Computed values

compound  space group  system  functional  remark  result
Ir2 Sr1 Zn3  #63  -  r2SCAN meta-GGA  -  maximum ρλ over the transport axes 39.7 ×10⁻¹⁶ Ω m²
xenotime YPO4  -  S-for-O substitution, optimal growth conditions for forming the defect  r2SCAN with HSE06 band edges  further charges may be stable  E_f(q = -2, EF = E_VBM) 14.34 eV